crystal; space group; system; functional; remark; result
Sc6SiTe3Se2; C2/m; -; DFT (r2SCAN); -; average imaginary part of the interband relative permittivity (800–2500 nm) 11
Ni7GeSb2; I4/mmm, no. 139; -; DFT (r2SCAN); -; "unscreened intraband plasma energy 3.47 eV; unscreened plasma energy (minimum over polarisation directions) 3.32 eV; first (lowest) plasmon energy 17.33 eV; −ε1/ε2 at 633 nm 0.65; fraction of incident sunlight absorbed by an opaque specimen 36 %; visible light transmittance of a 10 nm film 30 %"
Sc2C(0001) (P-3m1) on GeS(100) (Pnma); -; -; r²SCAN+rVV10 with HSE06 band edges; this method failed a lab check: a barrier's change between two metals on one substrate; "n-type Schottky barrier height 0.522 eV; p-type Schottky barrier height 1.17 eV"
HgMg3Se4; P-43m, no. 215; -; DFT (r2SCAN); -; me* 0.17 m_e
AuCaSb; P63mc, no. 186; +2.4% strain along the [1-100] axis, no transverse cell relaxation; revTPSS; -; DOS within ~0.2 eV of EF 0.075 states/eV per atom
V2TiC3; C2/m, no. 12; -; DFT (r2SCAN); -; formation energy from the elements -0.7 eV/atom
TaIr2Pd; P4/mmm; -; DFT (r2SCAN); -; "Bader volume averaged over Ta sites 11.7 Å^3; Bader volume averaged over Ir sites 16.9 Å^3; Bader volume averaged over Pd sites 14.2 Å^3"
Y2LaLi3Te6; C2/m, no. 12; -; r²SCAN+rVV10; -; "La 5d orbital occupancy per atom 1.9; La 4f orbital occupancy per atom 0.2; DOS-weighted average of E − E_VBM over occupied La 4f states -1.15 eV; Y 4d orbital occupancy per atom 1.8; Te 5s orbital occupancy per atom 1.7; DOS-weighted average of E − E_VBM over occupied Te 5s states -10.28 eV"
wurtzite gallium nitride; -; C–B complex (C_Ga–B_Ga); hybrid DFT (HSE06); -; "(+2/+1) charge transition level above the VBM 0.59 eV; (+2/+1) charge transition level below the CBM 2.61 eV"
Zr2HfS3Se3; Cm, no. 8; +1.6% equibiaxial strain in (001); rev-vdW-DF2; -; V/N 24 A^3/atom
Sc(O2)(PO4); P21/c; -; DFT (r2SCAN); -; "C11 91.9 GPa; C12 48.8 GPa; C13 57.3 GPa; C22 69.0 GPa; C23 48.8 GPa; C33 83.4 GPa"
PuAlBa2S5; Cmc21, no. 36; -; r²SCAN+rVV10 shifted to the HSE06 gap; -; "calculated energy difference ΔE (absorption onset minus band gap) 0.24 eV; direct absorption edge (α = 10 μm⁻¹) 3.88 eV; absorption coefficient at 589 nm from direct transitions 0.31 per μm; ideal solar cell efficiency for a 0.5 μm thick absorber with direct absorption only 17.6 %"
Al3Ga2InAs6; Pmm2, no. 25; -; DFT (r2SCAN); -; "softest optical mode frequency at q = 0 (negative if unstable) 54.46 cm^-1; average lattice thermal conductivity at room temperature 22.34 W m⁻¹ K⁻¹; average lattice thermal conductivity of the isotopically pure crystal at room temperature 22.50 W m⁻¹ K⁻¹"
LiKO2; Pmmn, no. 59; -; DFT (r2SCAN); -; net spin moment 0.0 μ_B/atom
Pb2Cs3Br9; P-3m1, no. 164; -; r²SCAN+rVV10; -; "Re(ε) at 633 nm 2.8; imaginary relative permittivity (2nk) at 633 nm 1.1"
AgK3F7; Cm, no. 8; -; DFT (r2SCAN); -; magnetic polarization J 0.063 T